Simulation summary

According to HSE06, half-Heusler NbIrGe [F-43m] has an a-axis lattice constant of 5.963 Å, a mass density of 11.21 g/cc and a nearest-neighbor distance averaged over all atoms of 2.582 Å.
According to r2SCAN+rVV10 with HSE06 band edges, the Zr2N2S (0001) [P63/mmc]/LiZnN (110) [F-43m] heterojunction has a VBM of Zr2N2S relative to LiZnN of 0.68 eV and a CBM of Zr2N2S relative to LiZnN of 0.22 eV.
At the r2SCAN level, P-site Ge (Ge_P) (site 4 of 8) in ordered Ta0.375Nb0.625P [Cm] (substitution level 1/16) shows a substitutional energy of 1.95 eV.
At the r2SCAN level, FeCoAu2 [P4/nmm] (remark: the magnetic order is undecided) shows a magnetic moment of 1.26 μ_B/atom.
At the r2SCAN level, ordered ScSe0.2S0.8 [Immm] (uniaxially strained by -1.5% along [100], zero transverse strain) shows a nearest-neighbor distance averaged over all atoms of 2.582 Å, a shortest S–X distance (X in the first shell) of 2.551 Å and a maximum first-shell bond length around sulfur of 2.636 Å.
According to r2SCAN, In2Ga2Ge [P4/mbm] has a ρλ along the worst axis of 13.7 ×10⁻¹⁶ Ω m².
At the HSE03+SOC level, CaLaPtCu [P3m1] shows a DOS near E_F (about ±0.2 eV) of 0.440 states/eV per atom and an avg. Fermi velocity v_F of 4.123 10⁵ m/s.
At the r2SCAN level, Y3MgN [R-3c] shows an Im ε_inter at ħω = 0.5 eV of 38, an Im ε_inter at ħω = 0.75 eV of 27, an Im ε_inter at ħω = 1 eV of 16, an Im ε_inter at ħω = 1.25 eV of 15, an Im ε_inter at ħω = 1.5 eV of 13 and an Im ε_inter at ħω = 2 eV of 15.